PBEsol predicts that B1 PbSe has a mean coefficient of linear thermal expansion at T = 300 K of 19.77 ×10⁻⁶ K⁻¹, a Gruneisen gamma at 300 K of 2.218, a constant-pressure heat capacity (Cp) at 300 K of 51.08 J/(mol K) and a S at 298.15 K of 101.62 J/(mol K). As measured, PbSe (Fm-3m) has a linear thermal expansion coefficient of 19.4 10⁻⁶/K (cubic, 300 K), a Grüneisen parameter of 1.65 (NaCl type), a heat capacity of 50.3 J/(mol K) (NaCl type, 300 K) and a standard entropy of 24.5 cal/(mol K) (NaCl type, 298 K).